{"formula": "Li4WO5", "sg": "P-1", "case": "C on O's site, site 2i at 0.37 0.18 0.96, in the growth that favours it most", "xc": "r2SCAN with HSE06 band edges", "remark": "further charges may be stable", "formation energy with Fermi level at valence band top (charge -2) [eV]": 10.37}
{"formula": "Hf₂N₂S", "sg": "P3̄m1", "case": "phosphorus-on-sulfur substitution, in the growth limit that most favours this defect", "xc": "r2SCAN with HSE06 band edges", "formation energy with Fermi level at valence band top (charge 0) [eV]": 1.28, "formation energy with Fermi level at valence band top (charge -1) [eV]": 1.29}
{"formula": "Ba₂InSbSe₅", "sg": "Cmc2₁", "case": "indium-site vacancy, in the growth limit that most favours this defect", "xc": "r2SCAN+rVV10 with HSE06 band edges", "remark": "further charges may be stable; By its imaginary polar vibration the perfect crystal would distort at 0 K, and these numbers are for the undistorted form", "formation energy with Fermi level at valence band top (charge +3) [eV]": 0.58, "formation energy with Fermi level at valence band top (charge +1) [eV]": 0.87, "formation energy with Fermi level at valence band top (charge -1) [eV]": 1.82, "formation energy with Fermi level at valence band top (charge -3) [eV]": 2.77}
{"formula": "Al₄SnSe₇", "sg": "Pc", "case": "selenium-site vacancy, 2a site at x = 0.37, y = 0.42, z = 0.69, growth conditions giving the lowest defect formation energy", "xc": "r2SCAN+rVV10 with HSE06 band edges", "formation energy with Fermi level at valence band top (charge +2) [eV]": 0.25, "formation energy with Fermi level at valence band top (charge +1) [eV]": 1.33, "formation energy with Fermi level at valence band top (charge 0) [eV]": 1.81, "formation energy with Fermi level at valence band top (charge -1) [eV]": 4.57, "formation energy with Fermi level at valence band top (charge -2) [eV]": 6.90, "formation energy with Fermi level at valence band top (charge -3) [eV]": 10.21}
{"formula": "Mg2ZnO3", "sg": "Cmc21", "case": "interstitial Mg, in the growth that favours it most", "xc": "r2SCAN with HSE06 band edges", "remark": "further charges may be stable", "formation energy with Fermi level at valence band top (charge +2) [eV]": -2.35}
{"formula": "Er₂HfS₅", "sg": "Pnma", "case": "erbium self-interstitial, in the growth limit that most favours this defect", "xc": "r2SCAN with HSE06 band edges", "formation energy with Fermi level at valence band top (charge +3) [eV]": 0.88}
{"formula": "aluminium orthovanadate", "sg": "C2/m", "case": "fluorine-on-oxygen substitution, Wyckoff 4i, x = 0.14, y = 0, z = 0.01, growth conditions giving the defect its lowest formation energy", "xc": "r2SCAN with HSE06 band edges", "remark": "further charges may be stable", "formation energy with Fermi level at valence band top (charge +1) [eV]": -2.23, "formation energy with Fermi level at valence band top (charge 0) [eV]": 0.24, "formation energy with Fermi level at valence band top (charge -1) [eV]": 4.80}
{"formula": "zinc blende gallium monoarsenide", "sg": "F4̄3m", "case": "erbium-on-gallium substitution, in the growth limit that most favours this defect", "xc": "r2SCAN with HSE06 band edges", "formation energy with Fermi level at valence band top (charge +2) [eV]": 2.99, "formation energy with Fermi level at valence band top (charge +1) [eV]": 2.38, "formation energy with Fermi level at valence band top (charge 0) [eV]": 2.25}
{"formula": "LiTlNd₂Mo₄O₁₆", "sg": "C2/c", "case": "lithium-on-neodymium antisite defect, in the growth limit that most favours this defect", "xc": "r2SCAN with HSE06 band edges", "remark": "further charges may be stable", "formation energy with Fermi level at valence band top (charge -1) [eV]": 3.26, "formation energy with Fermi level at valence band top (charge -2) [eV]": 4.43}
{"formula": "InAl2P3", "sg": "Cc", "case": "Mg on Al's site, site 4a at 0.0 0.25 0.5, in the growth that favours it most", "xc": "r2SCAN with HSE06 band edges", "formation energy with Fermi level at valence band top (charge 0) [eV]": 1.65, "formation energy with Fermi level at valence band top (charge -1) [eV]": 1.72}
{"formula": "SrGeTeO₆", "sg": "P312", "case": "aluminum-on-germanium substitution, in the growth limit that most favours this defect", "xc": "r2SCAN with HSE06 band edges", "remark": "further charges may be stable", "formation energy with Fermi level at valence band top (charge 0) [eV]": 1.15, "formation energy with Fermi level at valence band top (charge -1) [eV]": 3.04}
{"formula": "MgScGaO₄", "sg": "Imma", "case": "silicon-on-gallium substitution, in the growth limit that most favours this defect", "xc": "r2SCAN with HSE06 band edges", "formation energy with Fermi level at valence band top (charge +1) [eV]": -2.60, "formation energy with Fermi level at valence band top (charge 0) [eV]": 2.14}
{"formula": "4H-SiC", "sg": "P63mc", "case": "Ta on C's site, site 2a at 0 0 0.19, in the growth that favours it most", "xc": "r2SCAN with HSE06 band edges", "formation energy with Fermi level at valence band top (charge +2) [eV]": 6.88, "formation energy with Fermi level at valence band top (charge +1) [eV]": 7.83, "formation energy with Fermi level at valence band top (charge 0) [eV]": 10.19, "formation energy with Fermi level at valence band top (charge -1) [eV]": 13.29}
{"formula": "In₄AsP₃", "sg": "Amm2", "case": "carbon-on-phosphorus substitution, 4d position, fractional coordinates 0, 0.25, 0.62, optimal growth conditions for forming this defect", "xc": "r2SCAN+rVV10 with HSE06 band edges", "formation energy with Fermi level at valence band top (charge 0) [eV]": 2.98, "formation energy with Fermi level at valence band top (charge -1) [eV]": 3.00}
{"formula": "LuTaO4", "sg": "I41/a", "case": "F on O's site, in the growth that favours it most", "xc": "r2SCAN with HSE06 band edges", "formation energy with Fermi level at valence band top (charge +1) [eV]": -3.36, "formation energy with Fermi level at valence band top (charge 0) [eV]": 1.49}
{"formula": "Cd(CH4N2S)2(SCN)2·2H2O", "sg": "P-1", "case": "O vacancy, in equilibrium with the phases into which the crystal would decompose", "xc": "r2SCAN+rVV10 with HSE06 band edges", "remark": "further charges may be stable", "formation energy with Fermi level at valence band top (charge +2) [eV]": -0.14, "formation energy with Fermi level at valence band top (charge +1) [eV]": 1.37, "formation energy with Fermi level at valence band top (charge 0) [eV]": 1.11}
{"formula": "LaSbS2Br2", "sg": "P21/c", "case": "Sn on Sb's site, site 4e at 0.23 0.66 0.95, in the growth that favours it most", "xc": "r2SCAN+rVV10 with HSE06 band edges", "remark": "further charges may be stable", "formation energy with Fermi level at valence band top (charge +1) [eV]": -0.14, "formation energy with Fermi level at valence band top (charge -1) [eV]": 1.78}
{"formula": "AgGeSiP₃", "sg": "Cm", "case": "carbon-on-phosphorus substitution, 2a site at x = 0.82, y = 0, z = 0.58, growth conditions giving the lowest defect formation energy", "xc": "r2SCAN with HSE06 band edges", "formation energy with Fermi level at valence band top (charge 0) [eV]": 1.74, "formation energy with Fermi level at valence band top (charge -1) [eV]": 1.79}
{"formula": "cubic sodium monosulfide", "case": "bromine-on-sulfur substitution, in the growth limit that most favours this defect", "xc": "r2SCAN with HSE06 band edges", "formation energy with Fermi level at valence band top (charge +1) [eV]": -2.49, "formation energy with Fermi level at valence band top (charge 0) [eV]": 0.93}
{"formula": "CsTa3O6(SeO3)2", "sg": "P-3m1", "case": "Ti on Ta's site, site 2d at 1/3 2/3 0.3, in the growth that favours it most", "xc": "r2SCAN with HSE06 band edges", "remark": "further charges may be stable", "formation energy with Fermi level at valence band top (charge +1) [eV]": 0.37, "formation energy with Fermi level at valence band top (charge -1) [eV]": 2.33}
{"formula": "orthorhombic arsenic anhydride", "case": "germanium-on-arsenic substitution, 4a site (0.12, 0.65, 0.9), in equilibrium with the host's decomposition products", "xc": "r2SCAN with HSE06 band edges", "formation energy with Fermi level at valence band top (charge +1) [eV]": 1.62, "formation energy with Fermi level at valence band top (charge 0) [eV]": 1.82, "formation energy with Fermi level at valence band top (charge -1) [eV]": 3.35}
{"formula": "magnesium selenite", "sg": "Pnma", "case": "oxygen self-interstitial, in the growth limit that most favours this defect", "xc": "r2SCAN with HSE06 band edges", "formation energy with Fermi level at valence band top (charge +2) [eV]": 3.13, "formation energy with Fermi level at valence band top (charge 0) [eV]": 3.30, "formation energy with Fermi level at valence band top (charge -1) [eV]": 5.53, "formation energy with Fermi level at valence band top (charge -2) [eV]": 9.12}
{"formula": "ScWN3", "sg": "R3c", "case": "Zr on Sc's site, in equilibrium with the phases into which the crystal would decompose", "xc": "r2SCAN with HSE06 band edges", "remark": "further charges may be stable", "formation energy with Fermi level at valence band top (charge +1) [eV]": -1.95, "formation energy with Fermi level at valence band top (charge 0) [eV]": 0.49}
{"formula": "Ga7AlAs8", "sg": "F-43m", "case": "Ga vacancy, site 4a at 0 0 0, in the growth that favours it most", "xc": "r2SCAN with HSE06 band edges", "formation energy with Fermi level at valence band top (charge -2) [eV]": 3.94, "formation energy with Fermi level at valence band top (charge -3) [eV]": 4.71}